With PET-OMat-S (machine-learned potential), we obtain for TiBiAl2O6 in R3, #146 a cell volume (hexagonal axes, Z = 3) of 318.5 Å³ and a volume per atom of 10.62 Å³.

With r2SCAN, we obtain for MgSiO3 in Pbca a unit cell volume (Z = 16) of 831.2 Å³ and a volume per atom of 10.39 Å³.

Calculations on dhcp aluminium with EAM (force field) yield a conventional cell volume (4 atoms) of 66.88 Å³.

With r2SCAN, we obtain for Dy3Ag3As4 in I-43d, #220 a cell volume of 847.6 Å³, a number of atoms in the cell of 40 and a volume per atom of 21.19 Å³.